Simulation summary

ZnMnGa4Se8 (space group P-4, No. 81) by r2SCAN+rVV10 and HSE06 (remark: signs depend on the cell's orientation) => d14 2.0 pC/N, d15 0.6 pC/N, d31 0.0 pC/N, d36 3.4 pC/N